{"compound": "tetragonal AlGaP2", "space_group": "P-4m2", "method": "LDA", "conventional cell volume [Å³]": 80.14, "number of formula units Z": 1}
{"compound": "Rh16HfW7O48", "space_group": "Fmmm", "method": "r2SCAN", "conventional cell volume (288 atoms) [Å³]": 3122}
{"compound": "Pd7Ag", "space_group": "Fm-3m", "method": "r2SCAN", "conventional cell volume [Å³]": 485.9, "number of formula units Z": 4}
{"compound": "Ca3NiMnO6", "space_group": "R-3c", "method": "r2SCAN", "conventional cell volume (hexagonal axes) [Å³]": 752.4, "number of formula units Z": 6, "volume per atom [Å³]": 11.40}
{"compound": "orthorhombic Ca2AgAu5Ga4", "space_group": "Immm", "method": "r2SCAN+SOC", "conventional cell volume [Å³]": 462.8, "number of formula units Z": 2}
{"compound": "Ti2CrH2", "space_group": "I4/mmm", "method": "r2SCAN", "conventional cell volume (10 atoms) [Å³]": 98.36}
{"compound": "tetragonal ZrAg2Ga", "space_group": "I4/mmm", "method": "r2SCAN", "conventional cell volume (8 atoms) [Å³]": 144.5, "volume per atom [Å³]": 18.07}
{"compound": "PbFeO(BO3)", "space_group": "Pnma", "method": "BLYP", "conventional cell volume [Å³]": 388.4, "number of atoms in the cell": 28}
{"compound": "cubic V6PtGe", "space_group": "Pm-3", "method": "OFR2", "conventional cell volume [Å³]": 106.7, "number of formula units Z": 1, "volume per atom [Å³]": 13.34}
{"compound": "tetragonal Y4RuAg3", "space_group": "P4/mmm", "method": "r2SCAN", "conventional cell volume (8 atoms) [Å³]": 181.5}
{"compound": "B3 AlAs", "method": "r2SCAN", "conventional cell volume [Å³]": 182.9, "number of atoms in the cell": 8}
{"compound": "tetragonal RbMgSb", "space_group": "P4/nmm", "method": "r2SCAN", "conventional cell volume [Å³]": 205.1, "number of formula units Z": 2}
{"compound": "tetragonal ordered Ba0.5Sr0.5PbO3", "space_group": "P4/mmm", "method": "PBE", "conventional cell volume (10 atoms) [Å³]": 161.8, "volume per atom [Å³]": 16.18}
{"compound": "CrNbF6", "space_group": "I4/mmm", "method": "r2SCAN+U", "conventional cell volume (16 atoms) [Å³]": 275.8}
{"compound": "Ta4Ge3C", "space_group": "P-43m", "method": "LDA", "conventional cell volume [Å³]": 162.4, "number of formula units Z": 1, "volume per atom [Å³]": 20.30}
{"compound": "fluorite-type NiSi2", "method": "vdW-DF-cx", "conventional cell volume (Z = 4) [Å³]": 160.9}
{"compound": "monoclinic Pb2WTiO6", "space_group": "C2/m", "method": "HISS", "conventional cell volume (20 atoms) [Å³]": 246.1}
{"compound": "Hg4CdS3Se2", "space_group": "I4mm", "method": "MS0", "conventional cell volume [Å³]": 439.3, "number of formula units Z": 2, "volume per atom [Å³]": 21.96}
{"compound": "trigonal Mo2CrRuN4", "space_group": "P3m1", "method": "r2SCAN+rVV10", "conventional cell volume [Å³]": 75.20, "number of formula units Z": 1}
{"compound": "orthorhombic Ru2Ni4CoCu", "space_group": "C222", "method": "PBEsol", "conventional cell volume [Å³]": 179.0, "number of atoms in the cell": 16}
{"compound": "tetragonal ordered Cs0.5K0.5PbI3", "space_group": "P4/mmm", "method": "MACE-MPA-0 (machine-learned potential)", "conventional cell volume [Å³]": 523.2, "number of atoms in the cell": 10}
{"compound": "Ba2VS4", "space_group": "P21/m", "method": "PBEsol", "conventional cell volume [Å³]": 362.5, "number of atoms in the cell": 14}
{"compound": "trigonal LaZrPd2Sb2", "space_group": "P-3m1", "method": "PET-OMat-S (machine-learned potential)", "conventional cell volume (Z = 1) [Å³]": 135.7}
{"compound": "Ni2AuSn", "space_group": "Fm-3m", "method": "PBEsol", "conventional cell volume (Z = 4) [Å³]": 227.6}